Computed values

| formula | symmetry | case | method | remark | result |
|---|---|---|---|---|---|
| Ta3B2P | P63/mmc | - | r²SCAN | - | minimum Ta–B interatomic distance 2.25 Å; minimum Ta–P interatomic distance 2.56 Å |
| Cu4Au4Al3 | I4/mmm | - | r²SCAN | - | density of states at the Fermi level with spin-orbit coupling 0.25 per eV per atom |
| monoclinic Ba3As14 | P21/c | - | r²SCAN | - | r2SCAN E_g w/o SOC 1.41 eV |
| orthorhombic CoNd2BaO5 | Immm | - | r²SCAN+U | - | hole effective mass along the a axis 2.2 m0; m_h* (∥ c) 12 m0; m*_h,b 34 m0 |
| NaGaSn2Cl6 | R3 | - | r²SCAN+rVV10 shifted to the HSE06 gap | - | n_⊥c (λ = 589 nm) 2.09; RI at 589 nm (along c) 2.06 |
| orthorhombic Mo3Sc2O12 | Pbcn | C atom occupying an O lattice site (CO), site 8d at 0.17 0.36 0.2 | r²SCAN with HSE06 band edges | further charges may be stable | (-/2-) defect level above the top of the valence band 4.25 eV; (-/2-) defect level below the bottom of the conduction band 0.90 eV |
| monoclinic KH5P2O8 | P21/c | - | r²SCAN | - | G 8.9 GPa; elastic modulus 23.0 GPa; Poisson's ratio 0.29; mass per unit volume 2.13 g/cc; bulk modulus 18.0 GPa; A^U 0.67 |
| Y2Pt4CuAs3 | P-4m2 | - | r²SCAN | - | minimum Pt–As interatomic distance 2.38 Å; minimum Pt–Cu interatomic distance 2.48 Å; minimum Y–As interatomic distance 3.22 Å |